First-principles data

1. OF2 (space group P42/mnm, no. 136): TPSS (remark: doubtful: it includes the strain energy of another functional's geometry) energy relative to the Pnma phase 512.8 meV atom⁻¹